DFT results

Q: What does r²SCAN give for Bi2Se5Sn2 (No. 12)?
A: The electronic permittivity is 20.36.